First-principles data

| formula | space group | theory | bare intraband plasma frequency ħω_p [eV] | minimum principal-axis bare plasma energy ħω_p,min [eV] | lowest bulk plasmon energy [eV] | plasmonic quality factor −ε_1/ε_2 at 633 nm | solar absorptance of an opaque sample [%] | fraction of daylight transmitted by a 10-nm-thick film [%] |
|---|---|---|---|---|---|---|---|---|
| Nb₁₂PtAu₃ | #47 | DFT-r2SCAN | 2.80 | 2.63 | 13.81 | 0.20 | 32 | 13 |